First-principles data

formula & symmetry & theory & result \\
\hline
Mg2GaSbO6 & R3 & r2SCAN & E$_{hull}$ 28 meV/atom; energy of cohesion 4.87 eV per atom; crystallographic density D$_{x}$ 5.38 g/cm³; ΔH$_{f}$ (incl. SOC) -2.285 eV per atom \\
CoMnTe$_{6}$ & #148 & r2SCAN & logarithmic derivative of the magnetic moment with respect to volume 0.61 \\
CaLaGa$_{2}$ & #38 & r2SCAN & bare intraband plasma frequency ħω_p 2.44 eV; smallest principal value of unscreened ħω_p 1.90 eV; energy of the lowest plasmon mode 12.26 eV; fraction of incident sunlight absorbed by an opaque specimen 48 %; light transmittance τ$_{v}$ of a 10 nm layer 25 %; bandwidth of hyperbolic dispersion 0.00 eV \\
Sr2NiRh2 & Cmce & r2SCAN & elastic tensor component C$_{11}$ 125 GPa; elastic tensor component C$_{12}$ 51.9 GPa; elastic tensor component C$_{13}$ 69.3 GPa; elastic tensor component C$_{22}$ 87.6 GPa; elastic tensor component C$_{23}$ 40.5 GPa; elastic tensor component C$_{33}$ 103 GPa \\